Calculated properties

1. P21/m HfSe3(001) on Fd-3m Si(110): r²SCAN+rVV10 with HSE06 band edges valence band offset of HfSe$_3$ with respect to Si -0.224 eV, conduction band offset of HfSe$_3$ with respect to Si -0.514 eV
2. tetragonal CdZnTe$_2$(112) [zincblende (110)] deposited on cubic HfPdSn(110), fit 2: r²SCAN+rVV10 with HSE06 band edges valence band offset of CdZnTe$_2$ with respect to HfPdSn -1.03 eV, conduction band offset of CdZnTe$_2$ with respect to HfPdSn -0.0773 eV